DFT results

Cr3Si-type Nb3Si, interstitial H atom by DFT (PBEsol) -> binding energy of one added H atom 0.31 eV, volume that one added H atom takes up 3.3 Å³, change of the cell's net moment with one H atom added 0.00 μB